Computed values

SevenNet-0 (machine-learned potential) run on TaNbN₂ (space group Pmm2), 1 + 1 superlattice finished: atomic volume = 11.7 A^3/atom
r2SCAN+rVV10 run on TlCuSe (space group P4/nmm) finished: atomic volume = 22.3 A^3/atom
r²SCAN run on SrAg8Ga4 (space group I4/mmm) finished: atomic volume = 18.2 A^3/atom
r2SCAN+rVV10 run on K6PbI8 (space group Fm-3m) finished: atomic volume = 45.1 A^3/atom